Calculated properties

We ran r²SCAN+rVV10, harmonic on As₃NaO₁₂Sn₂ in R3̄, rhombohedral (element: Sn) and found that its lowest zone-center optical phonon frequency from r2SCAN (imaginary modes shown as negative) is 49 1/cm, its highest Γ-point phonon frequency without LO-TO splitting (r2SCAN) is 998 1/cm, its lowest wavenumber of the cell-doubling phonons calculated with r2SCAN (negative if imaginary) is 33 1/cm, its wavenumber of the largest imaginary mode at the r²SCAN level (written as negative, 0 if absent) is 0 1/cm, its maximum phonon energy ħω_max (r²SCAN) is 1021 1/cm and its mean vibrational frequency from the r²SCAN functional is 399 1/cm.

We ran PBE on C₄HfNb₃ in Pm3̄m, cubic (remark: doubtful: it includes the strain energy of another functional's geometry) and found that its E_mix (ref. HfC and NbC, both Fm3̄m) is 3.419 meV per atom.

We ran PBEsol on blue gold (AuIn₂) (biaxial ε_∥ = -2%, (001) plane) and found that its ρλ figure of merit for basal-plane transport is 11.64 10⁻¹⁶ Ω m², its c-axis resistivity–mean free path product is 10.43 10⁻¹⁶ Ω m² and its average in-plane stress (tensile positive) is -1.570 GPa.

We ran r²SCAN on SrSnP in P4/nmm and found that its V/N is 28.7 A^3/atom.

Measurements on In2O3 (R-3c) find a density of 7.31 g/cm³ (corundum type, calculated from cell). Measurements on In2O3 (Ia-3) find a cohesive energy of 4.46 eV per atom (heats of formation). We ran r²SCAN on corundum-type In₂O₃ in R3̄c, rhombohedral and found that its D_calc is 7.23 g/cm3, its energy above the lowest-energy combination of other phases is 21 meV per atom and its cohesive energy of the solid is 4.49 eV per atom.

We ran r²SCAN+rVV10, from the optical spectrum on Lu₅PtTe₄ in I4/m, tetragonal and found that its plasma frequency of the Drude term is 1.91 eV.

We ran r²SCAN+rVV10 on Rb2AuRhF6 in Fm-3m and found that its D_calc is 5.92 g/cm3, its energy above the lowest-energy combination of other phases is 174 meV per atom and its cohesive energy of the solid is 3.74 eV per atom.

When unstrained AlP (zincblende, F-43m) is measured, the electron mobility is 80 cm²/(V s) (300 K, high-purity). We ran PBEsol on HSE06 bands+SOC on zinc-blende AlP in F4̄3m, cubic (shear strain of +1.2% between the [110] and [001] directions) and found that its spherically averaged electron mobility μ_n (300 K) is 518.5 cm²/Vs and its p-type carrier mobility at 300 K (orientational average) is 144.1 cm²/Vs.